Q: What does HSE06+D3 give for BaTi5O11 [#14]?
A: The conventional cell volume is 779.3 Å³ and the number of atoms in the cell is 68.

Task: estimate the DFT-r2SCAN result for Ba3ZrHf2O9 [#164].
Answer: unit cell volume 220.1 Å³ and number of atoms in the cell 15